Simulation summary

When CaMg15O16 in Pmmm is calculated with HSE06 (on a learned potential's structures, which DFT didn't relax again where its forces were small, with any size correction from that potential's own relaxations, and in HSE06's lattice), the HSE06-calculated migration energy E_m of H_i along the easiest route is 0.28 eV.